Crystal  Symmetry  Case  Functional  Remark  Result
Cu$_2$Fe$_3$Sb(PO$_4$)$_6$  No. 1  -  r²SCAN+U  -  unsigned on-site spin magnetic moment (Cu, w/ SOC) 0.77 μ_B; unsigned on-site spin magnetic moment (Fe, w/ SOC) 4.01 μ_B; total spin moment (SOC included) 5.00 μB per formula unit
InAl$_2$AsPSb  No. 5  -  DFT-PBEsol  -  volume per atom 25.5 A^3/atom
As$_2$Se$_2$S  No. 12  S-on-As antisite ($\mathrm{S_{As}}$), Wyckoff 4i, at 0.11 0 0.42 in direct coordinates  r²SCAN+rVV10 with HSE06 band edges  further charges may be stable  zero-phonon transition energy for electron capture by the q = -2 defect 0.67 eV; reorganisation energy λ for electron capture by a centre of charge -2 0.35 eV; mean energy of the phonons coupled to electron capture by a center of charge -2 20 meV; HR factor S, lower limit (e⁻ capture, charge state -2) 17.3; classical barrier height E$_b$ for radiationless electron capture at defect charge -2 0.07 eV
defect chalcopyrite CdGa$_2$Te$_4$  No. 82  -  an optimally tuned hybrid with spin-orbit coupling  -  calculated band gap 1.92 eV
RbK₂F₃  Immm  -  PET-MAD-S 1.6 (machine-learned potential)  -  E$_{form}$ -2.87 eV atom⁻¹
AgMnCl4  C2/c  -  r²SCAN+U+rVV10  -  Mn–Cl nearest-neighbor distance 2.31 Å; Ag–Cl nearest-neighbor distance 2.66 Å
C$_{11}$H$_9$F$_2$NO$_2$  No. 2  -  r²SCAN+rVV10  -  E$_{hull}$ 262 meV atom⁻¹; atomisation energy per atom 5.10 eV atom⁻¹; density ρ 1.61 g/cm3
KNa$_4$Ca$_4$(AsO$_4$)$_4$F  No. 87  -  DFT (r2SCAN)  -  density ρ 3.57 g/cm3; decomposition energy (negative if stable) 16 meV atom⁻¹; atomisation energy per atom 4.70 eV atom⁻¹